compound & space group & functional & reflectivity for light of wavelength 450 nm [%] & reflectivity for light of wavelength 550 nm [%] & reflectivity for light of wavelength 633 nm [%] & reflectivity for light of wavelength 650 nm [%] \\
\hline
Sc$_3$Ag$_4$Ge$_4$ & Immm & r2SCAN & 53 & 52 & 53 & 52 \\